DFT results

crystal & space group & system & theory & remark & result \\
\hline
SrCu$_2$O$_4$ & I4$_1$/a, tetragonal & Cl on the O site (Cl$_\text{O}$) & r2SCAN with HSE06 band edges & - & trap level E$_t$ − E$_v$ (+1/0) 1.65 eV; trap depth E$_c$ − E$_t$ (+1/0) 0.66 eV \\
CaNi$_9$Si$_2$ & I4$_1$/amd, tetragonal & - & r2SCAN meta-GGA & - & real permittivity ε′ at 633 nm -8.4; dielectric loss factor ε″ at 633 nm wavelength 24 \\
Mg$_2$GeS$_4$ & I$\bar{4}$2m, tetragonal & at 600 K & r2SCAN meta-GGA & - & third-order force as a percentage of the second-order force for classical thermal displacements 26; percent of heat-carrying phonon scattering due to four-phonon processes 19; coherences' conductivity κ$_C$ as a percentage of total lattice thermal conductivity 7 \\
brownmillerite-type Ca$_2$Al$_2$O$_5$ & - & Ag on the Al site (Ag$_\text{Al}$) (4-fold site), 1 in 8 & HSE06 hybrid DFT & - & calculated widest band gap in the vicinity of the Fermi level 4.193 eV; calculated ε(lowest unoccupied) − ε(highest occupied) 0.630 eV; total spin magnetic moment of the cell 0.000 Bohr magnetons; maximum site-projected spin moment 0.096 Bohr magnetons \\
Zr$_3$Ti$_2$Cu$_3$ & Immm, orthorhombic & - & r2SCAN meta-GGA & - & average volume of zirconium atoms by Bader partitioning 17.1 Å^3; average volume of titanium atoms by Bader partitioning 14.6 Å^3; average volume of copper atoms by Bader partitioning 19.4 Å^3 \\
Sc2GaBi & Cmcm & - & r2SCAN meta-GGA & - & interband imaginary permittivity ε″ at 0.5 eV 20; interband imaginary permittivity ε″ at 0.75 eV 24; interband imaginary permittivity ε″ at 1 eV 21; interband imaginary permittivity ε″ at 1.25 eV 19; interband imaginary permittivity ε″ at 1.5 eV 19; interband imaginary permittivity ε″ at 2 eV 20 \\
SrMg2Au & Cmcm & - & r2SCAN meta-GGA & - & Sr-4d N(E$_F$) per eV per Sr atom 0.80; Au-5d N(E$_F$) per eV per Au atom 0.042 \\
Ca2SnS3 & Immm & - & r2SCAN meta-GGA & - & single-crystal elastic constant C11 104 GPa; single-crystal elastic constant C12 22.1 GPa; single-crystal elastic constant C13 50.0 GPa; single-crystal elastic constant C22 137 GPa; single-crystal elastic constant C23 22.9 GPa; single-crystal elastic constant C33 109 GPa \\
CaCu$_2$O$_4$ & Pmna, orthorhombic & - & r2SCAN+SOC & The undoped crystal's own electrons and holes change the coefficient by 10 μV/K or more up to 10¹⁹ per cm³ at 900 K, and the second set's often at heavier doping and lower temperature too. Those values, of which some even have their sign reversed, hang on the gap, and on giving electrons and holes the same relaxation time. r2SCAN usually makes a gap too narrow & intrinsic S at 600 K -451 uV/K; intrinsic S at 900 K -368 uV/K \\
a-SiO$_2$/mostly crystalline HfO$_2$ interface with a 50/50 Ga/Sc mixed-oxide layer at 3.6×10¹⁴ cations per cm² & - & - & r2SCAN with HSE06's opening & a learned potential made the glass; this method failed its lab check & calculated energy gap of the slab 5.022 eV \\
Cu2MgRh4S8 & R-3m & - & r2SCAN meta-GGA & - & copper electric field gradient (V$_{zz}$) -2.06 ×10²¹ V/m²; η$_Q$(Cu) 0.00; Cu quadrupolar coupling constant C$_Q$ (absolute value) 10.9 MHz; maximum copper nuclear quadrupole resonance (NQR) frequency 5.47 MHz; magnesium electric field gradient (V$_{zz}$) -1.82 ×10²¹ V/m²; η$_Q$(Mg) 0.00 \\
Co$_2$FeSi & P4/mmm, tetragonal & - & r2SCAN meta-GGA & - & average volume of cobalt atoms by Bader partitioning 11.3 Å^3; average volume of iron atoms by Bader partitioning 10.3 Å^3; average volume of silicon atoms by Bader partitioning 11.0 Å^3 \\
Sc5ZnSn3 & P63/mcm & - & r2SCAN meta-GGA & - & electronic density of states at the Fermi level N(E$_F$) 0.72 per eV per atom \\
CuCrF$_6$ & R$\bar{3}$, rhombohedral & - & r2SCAN+U & - & d$_{NN}$(Cr–F) 1.88 angstrom; d$_{NN}$(Cu–F) 1.91 angstrom \\
CdGeP$_2$ chalcopyrite & - & Ge self-interstitial (Ge$_\text{i}$) & r2SCAN with HSE06 band edges & further charges may be stable & trap level E$_t$ − E$_v$ (+2/+1) 0.73 eV; trap depth E$_c$ − E$_t$ (+2/+1) 0.94 eV; trap level E$_t$ − E$_v$ (+1/0) 0.81 eV; trap depth E$_c$ − E$_t$ (+1/0) 0.86 eV \\
ordered SrTe$_{0.5}$S$_{0.5}$ & P4/mmm, tetragonal & - & GW (G0W0@PBE) & - & calculated energy band gap 2.99 eV \\
Ag$_2$Al$_2$SSe$_3$ & C2, monoclinic & +2.4% uniaxial strain along [100] & DFT (PBEsol) & - & atomic volume 23.2 Å³ per atom \\
ZnBeO$_2$ & I$\bar{4}$2d, tetragonal & - & r2SCAN meta-GGA & - & phononic thermal conductivity κ$_{ph}$ parallel to the crystallographic a axis at 300 K from the BTE at the r2SCAN level 28.30 W m⁻¹ K⁻¹; κ$_{lat}$,b (300 K, BTE, r2SCAN) 28.30 W m⁻¹ K⁻¹; c-axis κ$_{lat}$ at 300 K from first-principles Boltzmann transport (r²SCAN) 23.50 W m⁻¹ K⁻¹; r2SCAN BTE mean free path Λ$_{50}$ at 50% thermal conductivity accumulation at 300 K 156.5 nm; average LTC at 300 K excluding isotope scattering, from r2SCAN Boltzmann transport calculations 28.25 W m⁻¹ K⁻¹; relative weight of four-phonon processes in the scattering of heat-conducting phonons at 300 K (r2SCAN Boltzmann transport) 4.1 % \\
MgP$_2$O$_6$ & C2/c, monoclinic & N on the O site (N$_\text{O}$), site 8f at 0.08 0.11 0.15 & r2SCAN with HSE06 band edges & further charges may be stable & number of singly occupied orbitals in the 0 charge state 1; number of singly occupied orbitals in the -1 charge state 0.00 \\
La$_2$Ir$_4$BiSb$_3$ & P$\bar{4}$m2, tetragonal & - & r2SCAN meta-GGA & - & net spin magnetic moment including spin–orbit interaction 0.69 μB per formula unit \\
Y$_3$PtZn$_3$Ge$_2$ & P$\bar{6}$2m, hexagonal & - & r2SCAN meta-GGA & - & per-atom electron population of the occupied Ge(4s) states 1.4; E$_F$-referenced center of mass of the occupied Ge 4s partial DOS -8.78 eV; per-atom electron population of the occupied Ge(4p) states 3.5; E$_F$-referenced center of mass of the occupied Ge 4p partial DOS -2.48 eV \\
Pt$_2$Al$_3$ & P$\bar{3}$m1, trigonal & - & r2SCAN meta-GGA & - & a-axis resistivity at 300 K 5.1 uOhm cm; electrical resistivity along the c axis at 300 K 9.3 uOhm cm \\
10H-ZnS & - & +2.25% shear strain between [11-20] and [1-100] & Stillinger-Weber (force field) & doubtful & total energy per atom referenced to zero strain 0.700 meV atom⁻¹; shear stress τ 0.512 GPa \\
Pd$_6$Ag$_2$P & Fm$\bar{3}$m, cubic & - & r2SCAN meta-GGA & - & reflectance at 450 nm 47 %; reflectance at 550 nm 48 %; reflectance at 633 nm 60 %; reflectance at 650 nm 61 % \\